Simulation summary

We ran HSE06 hybrid DFT on La4SnBi2Te (space group I-4m2, no. 119) and found that its theoretical Eg^SOC is 0.00 eV.
When TiTaIrPt (space group I-4m2, no. 119) is calculated with r2SCAN meta-GGA, the theoretical Eg^SOC is 0.00 eV.
When Ge2Sb2Se5 (space group P-3m1) is calculated with HSE06 hybrid DFT, the theoretical Eg^SOC is 0.00 eV.
When Ti2NiIrCu2Al2 (space group P-4m2, no. 115) is calculated with r2SCAN meta-GGA, the theoretical Eg^SOC is 0.00 eV.
We ran HSE06 hybrid DFT on a random mixed crystal of CuSc0.9Ga0.1O2 (space group R-3m, no. 166) and found that its theoretical Eg^SOC is 3.59 eV, its theoretical minimum direct band gap is 3.68 eV and its theoretical band gap bowing parameter is 0.27 eV.
We ran r2SCAN meta-GGA on LaIrAl2 (space group R-3m, no. 166) and found that its theoretical Eg^SOC is 0.00 eV.
When LaPt3Si2 (space group C2/m) is calculated with r2SCAN meta-GGA, the theoretical Eg^SOC is 0.00 eV.
We ran r2SCAN meta-GGA on Ba4ZnTiTa2O12 (space group I41/amd, no. 141) and found that its theoretical Eg^SOC is 2.52 eV.